We ran r2SCAN on YPt3P (P4mm) and found that its ε′(633 nm) is -6.8 and its ε″(633 nm) is 20. We ran evGW0@r²SCAN on GeI3 (R-3) and found that its calculated band gap is 4.18 eV. We ran r2SCAN on Zr3CAs (Cmcm) and found that its E_form is -1.10 eV/atom. We ran r2SCAN on SrCu₂Zn (R3̄m, #166) and found that its E_form is -0.16 eV/atom. When KNaZnTe₂ (C2/c, #15) is calculated with r²SCAN+rVV10, the electron DOS mass mde is 0.27 m0, the NC (300 K) is 3.5e+18 per cm³, the energy offset of the second conduction band from the first is 0.40 eV, the hole eff. mass is 1.1 m0, the density-of-states mass md* for holes is 1.1 m0 and the effective density of states in the valence band at room temperature is 2.8e+19 per cm³. When KMo₂O₅ (C2/m, #12) is calculated with r2SCAN, the E_form is -2.05 eV/atom. We ran r2SCAN on Hf₃PtN (Cmcm, #63) and found that its L* is 76, its CIELAB red-green coordinate a* is 0.00, its b* is 4 and its C* is 4. We ran r2SCAN on NbIr₂Cu (I4/mmm, #139) and found that its number of 4d electrons per niobium atom in filled states is 4.2, its Nb 4d-band center vs. EF (occupied states) is -3.29 eV, its number of 5d electrons per iridium atom in filled states is 8.0, its Ir 5d-band center vs. EF (occupied states) is -3.02 eV, its number of 3d electrons per copper atom in filled states is 9.7 and its Cu 3d-band center vs. EF (occupied states) is -2.92 eV.